First-principles data

Yb2Ru3RhSi4 in P-4m2, tetragonal | r²SCAN | 5d-projected electron count per Yb site in the occupied bands 1.9 | mean energy of the filled ytterbium 5d states measured from the Fermi level -3.86 eV | 4f-projected electron count per Yb site in the occupied bands 13.6 | mean energy of the filled ytterbium 4f states measured from the Fermi level -0.65 eV | 4d-projected electron count per Ru site in the occupied bands 7.5 | mean energy of the filled ruthenium 4d states measured from the Fermi level -2.48 eV
In3Ga4Sn2 in P-1 | r²SCAN | 4p-projected electron count per Ga site in the occupied bands 2.0 | mean energy of the filled gallium 4p states measured from the Fermi level -3.78 eV | 5s-projected electron count per Sn site in the occupied bands 1.5 | mean energy of the filled tin 5s states measured from the Fermi level -6.70 eV | 5p-projected electron count per Sn site in the occupied bands 2.3 | mean energy of the filled tin 5p states measured from the Fermi level -3.28 eV
potassium aluminum sulfate in C2/m, monoclinic | r²SCAN | 3p-projected electron count per K site in the occupied bands 6.0 | barycentre of the filled part of the K 3p band referenced to the valence band edge Ev -10.68 eV | 3p-projected electron count per Al site in the occupied bands 0.8 | barycentre of the filled part of the Al 3p band referenced to the valence band edge Ev -7.06 eV | 3p-projected electron count per S site in the occupied bands 1.2 | barycentre of the filled part of the S 3p band referenced to the valence band edge Ev -6.43 eV
K3RuO3 in Cmcm | r²SCAN | 3p-projected electron count per K site in the occupied bands 5.9 | barycentre of the filled part of the K 3p band referenced to the valence band edge Ev -14.56 eV | 4d-projected electron count per Ru site in the occupied bands 6.3 | barycentre of the filled part of the Ru 4d band referenced to the valence band edge Ev -3.24 eV | 2p-projected electron count per O site in the occupied bands 5.0 | barycentre of the filled part of the O 2p band referenced to the valence band edge Ev -4.33 eV
Ba3SnP3 in Pnma | r2SCAN+rVV10 | 5p-projected electron count per Ba site in the occupied bands 6.0 | mean energy of the filled barium 5p states measured from the Fermi level -14.26 eV | 5s-projected electron count per Sn site in the occupied bands 1.4 | mean energy of the filled tin 5s states measured from the Fermi level -8.20 eV | 5p-projected electron count per Sn site in the occupied bands 2.5 | 3p-projected electron count per P site in the occupied bands 4.5
Ca2ScPt7As3 in I-4m2 | r²SCAN | 4p-projected electron count per As site in the occupied bands 3.9 | mean energy of the filled arsenic 4p states measured from the Fermi level -4.55 eV
Hf4InGe7 in I-4m2 | r²SCAN | 4s-projected electron count per Ge site in the occupied bands 1.3 | mean energy of the filled germanium 4s states measured from the Fermi level -9.06 eV | 4p-projected electron count per Ge site in the occupied bands 2.7 | mean energy of the filled germanium 4p states measured from the Fermi level -3.81 eV
CoNi3Pd in P21/m, monoclinic | r²SCAN | 3d-projected electron count per Co site in the occupied bands 7.7 | mean energy of the filled cobalt 3d states measured from the Fermi level -3.02 eV | 3d-projected electron count per Ni site in the occupied bands 8.8 | mean energy of the filled nickel 3d states measured from the Fermi level -2.29 eV | 4d-projected electron count per Pd site in the occupied bands 9.3 | mean energy of the filled palladium 4d states measured from the Fermi level -3.41 eV
Sc2Rh4GaAl in P4/mmm, tetragonal | r²SCAN | 4p-projected electron count per Ga site in the occupied bands 2.3 | mean energy of the filled gallium 4p states measured from the Fermi level -3.72 eV | 3p-projected electron count per Al site in the occupied bands 2.2 | mean energy of the filled aluminum 3p states measured from the Fermi level -3.67 eV
VZnSn4 in P4/mcc, tetragonal | r²SCAN | 5p-projected electron count per Sn site in the occupied bands 2.6 | mean energy of the filled tin 5p states measured from the Fermi level -3.27 eV
Sr3Si2As4 in C2/c | r2SCAN+rVV10 | 3p-projected electron count per Si site in the occupied bands 2.5 | 4s-projected electron count per As site in the occupied bands 1.7 | barycentre of the filled part of the As 4s band referenced to the valence band edge Ev -9.84 eV | 4p-projected electron count per As site in the occupied bands 4.4 | barycentre of the filled part of the As 4p band referenced to the valence band edge Ev -1.70 eV
Sc2ZrNbN4 in P2/m, monoclinic | r²SCAN | 3d-projected electron count per Sc site in the occupied bands 1.5 | mean energy of the filled scandium 3d states measured from the Fermi level -4.18 eV | 4d-projected electron count per Zr site in the occupied bands 2.3 | mean energy of the filled zirconium 4d states measured from the Fermi level -4.50 eV | 4d-projected electron count per Nb site in the occupied bands 3.4 | mean energy of the filled niobium 4d states measured from the Fermi level -3.99 eV
TlCu6O8Br in Fm-3m, cubic | r²SCAN | 4p-projected electron count per Br site in the occupied bands 5.7 | mean energy of the filled bromine 4p states measured from the Fermi level -2.35 eV | 2p-projected electron count per O site in the occupied bands 5.0 | mean energy of the filled oxygen 2p states measured from the Fermi level -4.17 eV
C14H10Br2CoN2S2 in P2/c | r2SCAN+rVV10 | 2p-projected electron count per N site in the occupied bands 3.6 | barycentre of the filled part of the N 2p band referenced to the valence band edge Ev -5.65 eV | 1s-projected electron count per H site in the occupied bands 0.7 | barycentre of the filled part of the H 1s band referenced to the valence band edge Ev -6.48 eV | 3d-projected electron count per Co site in the occupied bands 7.3 | barycentre of the filled part of the Co 3d band referenced to the valence band edge Ev -2.03 eV
CsK2Ag3Bi2 in R-3m, rhombohedral | r2SCAN+rVV10 | 6s-projected electron count per Bi site in the occupied bands 1.8 | barycentre of the filled part of the Bi 6s band referenced to the valence band edge Ev -10.08 eV | 6p-projected electron count per Bi site in the occupied bands 4.3 | barycentre of the filled part of the Bi 6p band referenced to the valence band edge Ev -1.10 eV
YCu2Zn2 in I4/mmm, tetragonal | r²SCAN | 4d-projected electron count per Y site in the occupied bands 2.4 | mean energy of the filled yttrium 4d states measured from the Fermi level -2.24 eV | 3d-projected electron count per Cu site in the occupied bands 9.8 | mean energy of the filled copper 3d states measured from the Fermi level -3.30 eV | 3d-projected electron count per Zn site in the occupied bands 10 | mean energy of the filled zinc 3d states measured from the Fermi level -7.42 eV